First-principles data

formula	space group	method	result
Ag2CuSbSe4	I-4	HSE06	conventional cell volume 417.9 Å³; number of atoms in the cell 16
CdZn3SeTe3	Pmm2	r²SCAN	cell volume 228.8 Å³; number of atoms in the cell 8